Computed values

r²SCAN gives BaPd₃Ga (Cm) a n(Ba 5p) per atom summed over filled states of 5.9, an E_F-referenced center of mass of the occupied Ba 5p partial DOS of -13.52 eV, a n(Pd 4d) per atom summed over filled states of 9.4, an E_F-referenced center of mass of the occupied Pd 4d partial DOS of -2.86 eV, a n(Ga 4s) per atom summed over filled states of 1.2 and an E_F-referenced center of mass of the occupied Ga 4s partial DOS of -6.84 eV.

r²SCAN with HSE06 band edges predicts that chlorine incorporated on the oxygen sublattice in brannerite-type MgV₂O₆ (Wyckoff 4i, x = 0.35, y = 0, z = 0.89, growth conditions giving the defect its lowest formation energy) has a ΔE_f(q = +1) with the Fermi energy at the VBM of -1.29 eV and a ΔE_f(q = 0) with the Fermi energy at the VBM of 1.36 eV.

AM05 predicts that Mg₃Cu₂Zn₂P₄ (P3̄m1) (remark: doubtful: it includes the strain energy of another functional's geometry) has a formation enthalpy of -0.34 eV per atom.

r²SCAN with HSE06 band edges gives lithium incorporated on the magnesium sublattice in MgGaF₅ (C222₁) (remark: further charges may be stable) a PL FWHM (300 K, electron capture, initial charge 0) of 0.88 eV.